When hexagonal As4 K6 Ta1 (P6<sub>3</sub>mc) is calculated with r2SCAN+rVV10, the DOS at E<sub>F</sub> with SOC is 0.84 per eV per atom.
We ran r²SCAN on Tb3NiSi2 (Pnma) and found that its electric field gradient (EFG) V<sub>zz</sub> at nickel nuclei is 7.93 ×10²¹ V/m², its electric field gradient asymmetry η at the nickel nucleus is 0.45, its magnitude of C<sub>Q</sub>(Ni) is 31.1 MHz and its highest zero-field quadrupole resonance frequency of the Ni nuclei is 16.0 MHz.
We ran r²SCAN on tetragonal Ba1 Pt2 Zn2 (I4/mmm) and found that its density of states within about 0.2 eV of the Fermi energy is 0.347 states/eV per atom, its intraband plasma frequency ω<sub>p</sub> (isotropic average) is 4.322 eV, its ħω_p,ab is 4.489 eV, its c-axis Drude plasma frequency is 3.969 eV, its directionally averaged resistivity–mean free path product is 18.68 10⁻¹⁶ Ω m² and its ρλ figure of merit for basal-plane transport is 17.64 10⁻¹⁶ Ω m².
When the interface of In<sub>x</sub>Al<sub>1−x</sub>As (x = 0.5625) with GaAs<sub>1−x</sub>Sb<sub>x</sub> (x = 0.125), coherently strained to (001)-oriented InP is calculated with HSE06 + spin-orbit coupling, the barrier height for electrons going from In<sub>0.5625</sub>Al<sub>0.4375</sub>As to GaAs<sub>0.875</sub>Sb<sub>0.125</sub> is -0.233 eV, the barrier height for holes going from In<sub>0.5625</sub>Al<sub>0.4375</sub>As to GaAs<sub>0.875</sub>Sb<sub>0.125</sub> is -0.491 eV, the calculated bandgap of In<sub>0.5625</sub>Al<sub>0.4375</sub>As is 1.29 eV and the calculated bandgap of GaAs<sub>0.875</sub>Sb<sub>0.125</sub> is 0.569 eV.
We ran r²SCAN on hcp Zn (P63/mmc) and found that its polycrystalline shear modulus G is 44.4 GPa, its polycrystalline elastic modulus E is 112 GPa, its isotropic transverse contraction ratio is 0.266, its C<sub>11</sub> is 200 GPa and its C<sub>12</sub> is 49.7 GPa. Experimentally, it has a shear modulus of 43.4 GPa (293 K), a Young's modulus of 100 GPa (298 K), a Poisson's ratio of 0.25 (rolled), a C11 of 161 GPa (hcp, single crystal, 298 K) and a C12 of 34.2 GPa (hcp).
When BaCr2As2 (I4/mmm) is calculated with r²SCAN, the logarithmic derivative of the magnetic moment with respect to volume is 0.44 and the bulk modulus is 54.6 GPa.
We ran r²SCAN on tetragonal Ca1 Ge1 Mg2 (P4/nmm) and found that its reflectance trough wavelength is 680 nm and its reflectivity at the dip wavelength is 41 %.
We ran r2SCAN+rVV10 with HSE06 band edges on Fm-3m Pt(110) on P63/mmc InGaO3(11-20), fit 2 (remark: this method failed a lab check: a barrier's change between two metals on one substrate) and found that its Schottky barrier Φ<sub>n</sub> is 0.416 eV and its Schottky barrier Φ<sub>p</sub> is 2.88 eV.
When triclinic C<sub>5</sub>H<sub>6</sub>N<sub>2</sub>O<sub>5</sub> (P-1) is calculated with GW (G0W0@r2SCAN), the calculated energy gap is 5.22 eV.
We ran r²SCAN on tetragonal Ag1 Ba2 Ga4 Pt3 (P-4m2) and found that its DOS at E<sub>F</sub> with SOC is 0.56 per eV per atom.
We ran MACE-MPA-0 (machine-learned potential) on MgBiO3 (R-3) (+2% biaxial strain in the (10-10) plane, other dimensions held) and found that its lowest Γ-point phonon frequency excluding acoustic modes (imaginary reported as negative) is 87.74 cm^-1.
We ran r²SCAN on rhombohedral Cu1 N1 S1 Zr1 (R-3m) and found that its maximum polar LO phonon wavenumber is 654 cm^-1.
We ran r2SCAN+rVV10 on I4/mmm MoSi2(101) on Pnma LaAsTe(001) and found that its shortest interatomic distance across the interface is 2.54 angstrom and its interface dipole barrier is 1.38 eV.
We ran r2SCAN+rVV10 on triclinic Ag8 Ge1 Te6 (P1) and found that its number of electrons in occupied 4d states per Ag atom is 9.9, its centroid of the occupied Ag 4d PDOS (E<sub>VBM</sub> = 0) is -4.25 eV, its number of electrons in occupied 4s states per Ge atom is 1.4, its centroid of the occupied Ge 4s PDOS (E<sub>VBM</sub> = 0) is -9.71 eV, its number of electrons in occupied 4p states per Ge atom is 2.5 and its number of electrons in occupied 5s states per Te atom is 1.8.
When rhombohedral Ge3 La8 P1 Te4 (R-3m) is calculated with r2SCAN+rVV10, the electric field gradient (EFG) V<sub>zz</sub> at germanium nuclei is 1.24 ×10²¹ V/m², the electric field gradient asymmetry η at the germanium nucleus is 0.26, the magnitude of C<sub>Q</sub>(Ge) is 5.87 MHz, the highest zero-field quadrupole resonance frequency of the Ge nuclei is 0.973 MHz, the electric field gradient (EFG) V<sub>zz</sub> at phosphorus nuclei is 0.58 ×10²¹ V/m² and the electric field gradient asymmetry η at the phosphorus nucleus is 0.00.
We ran r2SCANh on monoclinic Cu8 Ga7 O16 Si1 (C2/m) and found that its formation energy from the elements is -1.54 eV per atom.
We ran r²SCAN on tetragonal Ba2 Ga3 Ge4 Pd1 (P-4m2) and found that its DOS(E<sub>F</sub>) is 0.31 per eV per atom.
We ran r²SCAN on orthorhombic In1 Ir6 Sc5 (Immm) and found that its reflectance trough wavelength is 410 nm and its reflectivity at the dip wavelength is 31 %.
When monoclinic Al4 C3 N1 Sm1 (C2/m) is calculated with r²SCAN, the formation energy from the elements is -0.61 eV per atom.
When orthorhombic Mg1 O2 Rb2 (Ibam) is calculated with r²SCAN, the ΔE<sub>hull</sub> is 3 meV/atom, the cohesive energy per atom is 3.60 eV per atom and the density is 3.98 g/cm3.
When neutral antisite Mg on the Ag sublattice (8-fold site) in triclinic Ag3 Mg2 Sc3 (P-1) (32-atom cell, μ<sub>i</sub> = μ<sub>i</sub>(pure element)) is calculated with PET-OMat-S (machine-learned potential), the E<sub>form</sub> is 0.54 eV.
We ran r2SCAN+rVV10 on monoclinic Ag1 O3 Se1 (C2/m) (remark: has imaginary modes) and found that its lowest phonon frequency ω<sub>min</sub> (imaginary shown as negative) is -43 cm^-1, its upper limit of the phonon spectrum is 812 cm^-1 and its highest zone-centre LO frequency is 808 cm^-1.
When KNa2PbF8 (P2/m) is calculated with HSE, the calculated smallest direct gap is 4.45 eV and the bandgap calculated with spin–orbit coupling (SOC) is 4.43 eV.
We ran HSE12s on tetragonal B2 Cu1 La1 Ru1 (I-4m2) and found that its lowest Γ-point phonon frequency excluding acoustic modes (imaginary reported as negative) is 93.76 cm^-1.
When tetragonal ordered SnS<sub>0.8</sub>Se<sub>0.2</sub> (I4/m) is calculated with PET-OMat-S (machine-learned potential), the lowest Γ-point phonon frequency excluding acoustic modes (imaginary reported as negative) is -56.96 cm^-1.
We ran r²SCAN on stannite-type CuZn<sub>2</sub>GaSe<sub>4</sub> and found that its high-frequency dielectric constant ε<sub>∞</sub> (r2SCAN) is 7.64.
When F-43m AlAs(110) on P-4m2 InGaP2(100) [zincblende (110)], fit 3 is calculated with r2SCAN+rVV10 with HSE06 band edges (remark: this method missed its lab check), the barrier height for holes going from AlAs to InGaP<sub>2</sub> is -0.22 eV and the barrier height for electrons going from InGaP<sub>2</sub> to AlAs is -0.02 eV.
We ran GGA-PBEsol on rhombohedral Cd1 Hg1 Se1 Te1 (R3m) ((0001) plane strained biaxially by +3%) and found that its lowest Γ-point phonon frequency excluding acoustic modes (imaginary reported as negative) is 20.37 cm^-1.
We ran HSE on tetragonal Al1 Ba1 Na1 Pd1 S4 (I-4) and found that its magnetic moment per atom is 0.00 μB per atom.
We ran r²SCAN on SrPd4Pt2 (I4/mmm) and found that its average Bader charge of Sr is 1.39 e, its average Bader charge of Pd is -0.17 e and its average Bader charge of Pt is -0.35 e.
When tetragonal Au2 Ca1 O4 (I4<sub>1</sub>/a) is calculated with r²SCAN, the elastic constant C<sub>16</sub> is 18.2 GPa.
When the (111) tetragonal Al3 Fe1 surface (P4<sub>2</sub>/mnm) (treated as non-magnetic) is calculated with r²SCAN (remark: may be polar), the specific surface energy is 1.85 J/m2.